Q: What does r²SCAN give for CuAl7 in Pmmm (in the AgAl7 lattice)?
A: The mean nearest-neighbour (NN) spacing is 2.766 angstrom and the mean bond length between the Cu site and its 12 nearest neighbours is 2.793 angstrom.

Task: estimate the r²SCAN result for VCoIr2 in P4/mmm.
Answer: AFM ordering temperature (T_N) 332 K, mean-field ordering temperature 439 K and fastest spin-wave speed 99 km s⁻¹

Q: What does r2SCAN with HSE06 band edges give for As on B's site in B2AsP in P-4m2 (in the growth that favours it most)?
A: The defect formation enthalpy with the Fermi energy at midgap is 3.86 eV.

Task: estimate the PET-MAD-S 1.6 (machine-learned potential) result for Sr5MgO6 in C2/m.
Answer: G_VRH 57.46 GPa, E_Hill 143.7 GPa, VRH Poisson's ratio 0.250, isotropic aggregate V_P 5.958 km s⁻¹, polycrystalline shear wave velocity 3.438 km s⁻¹ and Debye temperature from elastic constants 452.0 K